Simulation summary

Calculations on Be2LaN2Cl in P-6m2 with PET-MAD-S 1.6+D3(BJ) (machine-learned potential) yield a unit-cell volume of 76.08 Å³ and a number of formula units Z of 1.
With r2SCAN, we obtain for MnP-type chromium(III) phosphide a volume of the unit cell of 96.35 Å³, a number of formula units Z of 4 and a volume per atom of 12.04 Å³.
Calculations on Ti$_2$Ta$_2$Ga$_5$Sb$_3$ in No. 3 with r²SCAN+rVV10 yield a unit cell volume of 211.9 Å³ and a number of formula units Z of 1.
Calculations on Ga5AsSb4 in Imm2 with PBE yield a cell volume V (20 atoms) of 574.0 Å³ and a volume per atom of 28.70 Å³.
Calculations on Mg$_3$MoO$_6$ in No. 12 with PBEsol yield a conventional cell volume (20 atoms) of 210.7 Å³ and a volume per atom of 10.54 Å³.
With r2SCAN, we obtain for dihafnium sulfide (Hf$_2$S) in No. 194 a cell volume (6 atoms) of 116.3 Å³.
Calculations on Ba$_2$InRh$_3$O$_8$ in No. 160 with PBE0-1/3 yield a unit cell volume (hexagonal axes, 42 atoms) of 623.9 Å³ and a volume per atom of 14.85 Å³.
Calculations on Sr$_7$Zr$_8$Sb(BO$_3$)$_{16}$ in No. 1 with r²SCAN0 yield a cell volume V (80 atoms) of 969.6 Å³.
Calculations on NiZn$_2$In in No. 194 with PET-OMat-S (machine-learned potential) yield a unit cell volume of 128.7 Å³ and a number of atoms in the cell of 8.
With optB88-vdW, we obtain for CrSb2 in Pnnm a unit cell volume of 139.4 Å³ and a number of atoms in the cell of 6.
With PBE, we obtain for aluminum orthotantalate (AlTaO$_4$) in No. 109 a volume of the unit cell of 254.5 Å³ and a number of atoms in the cell of 24.
With PET-MAD-S 1.6 (machine-learned potential), we obtain for Sr$_2$PbS$_4$ in No. 11 a unit cell volume of 392.5 Å³ and a number of formula units Z of 2.
Calculations on Ca$_2$MoInN in No. 123 with PBEsol yield a cell volume V of 97.36 Å³, a number of atoms in the cell of 5 and a volume per atom of 19.47 Å³.
Calculations on Heusler TiFe$_2$Ga with PBEsol yield a cell volume of 190.2 Å³ and a number of formula units Z of 4.
With PBE, we obtain for RbLiIr$_4$B$_4$ in No. 123 a cell volume V of 155.2 Å³ and a number of atoms in the cell of 10.
Calculations on Ru$_4$CSi$_3$ in No. 146 with PBE yield a cell volume V (hexagonal axes, Z = 3) of 305.8 Å³.
Calculations on CsScP$_2$Se$_6$ in No. 19 with r²SCAN+rVV10 yield a unit cell volume of 1092 Å³, a number of formula units Z of 4 and a volume per atom of 27.29 Å³.
With vdW-DF-C09, we obtain for A-site-ordered perovskite calcium copper ruthenate (remark: doubtful) a unit cell volume (40 atoms) of 403.6 Å³.
With r²SCAN+rVV10, we obtain for Y12Sn5S28 in P1 a cell volume V of 998.6 Å³ and a number of formula units Z of 1.
With r2SCAN, we obtain for Ti$_7$Co$_6$Sn$_7$ in No. 146 a unit-cell volume (hexagonal axes, 60 atoms) of 1083 Å³.
With SevenNet-l3i5 (machine-learned potential), we obtain for RuNbN$_2$ in No. 123 a volume of the unit cell (4 atoms) of 42.96 Å³.
With r2SCAN, we obtain for LaPt$_2$Ga in No. 166 a unit cell volume (hexagonal axes) of 251.1 Å³ and a number of formula units Z of 3.
Calculations on SrGd2B2N4 in Immm with r2SCAN yield a unit cell volume (Z = 2) of 235.4 Å³.
With vdW-DF2, we obtain for MnNiBr$_4$ in No. 125 a conventional cell volume of 312.8 Å³ and a number of atoms in the cell of 12.